Computed values

Crystal	Space group	Case	Functional	Remark	Result
rutile HfO2	P42/mnm	Ta on Hf's site	HSE06 hybrid DFT	-	(3-/2-) triple acceptor level above the valence band 5.40 eV; (3-/2-) triple acceptor level below the conduction band 0.24 eV
cinnabar-type HgSe	-	Hg self-interstitial	DD-RSH-CAM	further charges may be stable	(+/2+) double donor level above the valence band 1.42 eV; (+/2+) double donor level below the conduction band 0.06 eV; (0/+) donor level above the valence band 1.47 eV; (0/+) donor level below the conduction band 0.01 eV